Calculated properties

HSE gives Pd2NbCd [#123] an elastic-constant Debye temperature TD of 319.6 K.